Calculations on Tl3Er3PaS8 (space group R-3m) with r²SCAN+rVV10 (remark: 4f levels left out) yield a calculated least direct gap of 0.65 eV and a calculated band gap with spin-orbit coupling of 0.43 eV.